DFT results

At the DFT-r2SCAN level, Li2Np2VS6 (C2/m) shows a magnitude of the spin contribution to the neptunium magnetic moment in the presence of SOC of 2.92 μB, a magnitude of the spin contribution to the vanadium magnetic moment in the presence of SOC of 2.19 μB and a net spin magnetic moment including spin–orbit interaction of 8.73 μB per formula unit. According to PET-OMat-S (machine-learned potential), Fe5WSi4 (P4/mmm) (remark: without LO-TO splitting) has a maximum zone-center phonon frequency (no LO-TO splitting) of 487 1/cm. According to DFT-r2SCAN, SrSc(BO3)2 (R-3) has a vib. free energy (50 K) of 84 meV per atom, a vib. free energy (100 K) of 83 meV per atom, a vib. free energy (200 K) of 72 meV per atom, a vib. free energy (298 K) of 55 meV per atom, a vib. free energy (600 K) of -30 meV per atom and a vib. free energy (1000 K) of -194 meV per atom. At the r²SCAN+rVV10 level, C6H14ClGdN10O7 (P-1) shows a B/G ratio of 1.98, a longitudinal sound velocity of 3.98 km s⁻¹, a transverse acoustic velocity of 2.19 km s⁻¹, an average speed of sound of 2.44 km s⁻¹, a Debye temperature of 339 K and a glass limit of κ_lat of 1.0 W m-1 K-1. According to HSE06 with spin–orbit coupling, holes in indium monotelluride (InTe) (R-3m) has a highest power factor normalised by the relaxation time at 300 K of 3.4 ×10¹⁰ W/(m K² s), a highest power factor normalised by the relaxation time at 600 K of 8.9 ×10¹⁰ W/(m K² s) and a highest power factor normalised by the relaxation time at 900 K of 15 ×10¹⁰ W/(m K² s). According to DFT-PBEsol, KNaZn2Sb2 (P-3m1) has a B0 of 27 GPa. According to PET-MAD-S 1.6 (machine-learned potential), NbV5 (P-3m1) has an arithmetic mean of the Voigt and Reuss shear moduli of 25.21 GPa, an isotropic Young's modulus in the Voigt–Reuss–Hill (VRH) scheme of 71.16 GPa, an elastic stiffness coefficient c11 of 165.6 GPa, an elastic stiffness coefficient c12 of 118.6 GPa, an elastic stiffness coefficient c13 of 120.1 GPa and an elastic stiffness coefficient c33 of 157.5 GPa. According to DFT-r2SCAN, a single aluminum impurity atom in Ca4Ni3C5 (C2/m) (remark: it replaces Ni; with a chemical potential of -0.28 eV for the replaced atom) has a solution energy relative to the elemental solute of 0.05 eV. According to r²SCAN with HSE06 band edges, Mo3S4/6H-SiC (000-1) (remark: this method failed its lab check) has a barrier height ΦBn of 1.40 eV and a barrier height ΦBp of 1.51 eV. At the DFT-PBEsol level, indium substituting for aluminum (site 2 of 2) in D022 niobium trialuminide (x_In = 3.7%) shows a density of electronic states g(E) within roughly 0.4 eV on either side of the Fermi level of 0.182 states/eV per atom. At the PBEsol with spin–orbit coupling level, Hf4CN3 (Pm-3m) shows a superconducting gap parameter Δ of 0.47 meV, a superconducting gap spread of 44 %, a London penetration depth λL of 33 nm, a superconducting coherence length of 280 nm, a phonon-enhanced Sommerfeld coefficient of 7.7 mJ/(K² mol of formula units) and a N(EF) for both spins of 0.26 per eV per atom. According to r²SCAN+D3(BJ)-ATM, Y2Pt (Pnma) has a density of electronic states g(E) within roughly 0.4 eV on either side of the Fermi level of 0.889 states/eV per atom.